tetragonal WNiRhPt in I$\bar{4}$m2 by DFT-r2SCAN → ⟨q$_{Bader}$⟩(W) 1.18 e, ⟨q$_{Bader}$⟩(Ni) 0.01 e, ⟨q$_{Bader}$⟩(Rh) -0.36 e, ⟨q$_{Bader}$⟩(Pt) -0.82 e
monoclinic C$_{17}$H$_{11}$ClO$_2$ in P2$_1$ by r2SCAN+rVV10 → ⟨q$_{Bader}$⟩(C) 0.10 e, ⟨q$_{Bader}$⟩(H) 0.08 e, ⟨q$_{Bader}$⟩(O) -1.16 e, ⟨q$_{Bader}$⟩(Cl) -0.21 e
cubic KNa$_4$Cu$_3$Cl$_{12}$ in Im$\bar{3}$ by DFT-r2SCAN → ⟨q$_{Bader}$⟩(K) 0.90 e, ⟨q$_{Bader}$⟩(Na) 0.88 e, ⟨q$_{Bader}$⟩(Cu) 1.02 e, ⟨q$_{Bader}$⟩(Cl) -0.62 e
tetragonal TiVCo$_2$ in P4/mmm by DFT-r2SCAN → ⟨q$_{Bader}$⟩(Ti) 1.33 e, ⟨q$_{Bader}$⟩(V) 0.85 e, ⟨q$_{Bader}$⟩(Co) -1.09 e
orthorhombic La$_2$Pt$_3$Cu in Fmmm by DFT-r2SCAN → ⟨q$_{Bader}$⟩(La) 1.69 e, ⟨q$_{Bader}$⟩(Pt) -1.08 e, ⟨q$_{Bader}$⟩(Cu) -0.16 e
orthorhombic YSc$_3$Ga$_2$ in Pmc2$_1$ by DFT-r2SCAN → ⟨q$_{Bader}$⟩(Y) 1.45 e, ⟨q$_{Bader}$⟩(Sc) 1.26 e, ⟨q$_{Bader}$⟩(Ga) -2.61 e
tetragonal La$_5$InAl$_2$ in I4/mcm by DFT-r2SCAN → ⟨q$_{Bader}$⟩(La) 0.98 e, ⟨q$_{Bader}$⟩(In) -1.91 e, ⟨q$_{Bader}$⟩(Al) -1.49 e
monoclinic RbKTiO$_3$ in P2$_1$/m by DFT-r2SCAN → ⟨q$_{Bader}$⟩(Rb) 0.84 e, ⟨q$_{Bader}$⟩(K) 0.84 e, ⟨q$_{Bader}$⟩(Ti) 2.21 e, ⟨q$_{Bader}$⟩(O) -1.30 e
orthorhombic Y$_3$Ni$_4$Si$_4$ in Immm by DFT-r2SCAN → ⟨q$_{Bader}$⟩(Y) 1.65 e, ⟨q$_{Bader}$⟩(Ni) -0.49 e, ⟨q$_{Bader}$⟩(Si) -0.75 e
monoclinic Rb$_6$AgCl$_5$ in C2/m by r2SCAN+rVV10 → ⟨q$_{Bader}$⟩(Rb) 0.83 e, ⟨q$_{Bader}$⟩(Ag) -0.70 e, ⟨q$_{Bader}$⟩(Cl) -0.86 e
triclinic TlHg$_2$Cl$_4$ in P1 by r2SCAN+rVV10 → ⟨q$_{Bader}$⟩(Tl) 0.76 e, ⟨q$_{Bader}$⟩(Hg) 0.72 e, ⟨q$_{Bader}$⟩(Cl) -0.55 e
Ni5GaBi in P4/mmm by DFT-r2SCAN → ⟨q$_{Bader}$⟩(Ni) -0.12 e, ⟨q$_{Bader}$⟩(Ga) 0.45 e, ⟨q$_{Bader}$⟩(Bi) 0.17 e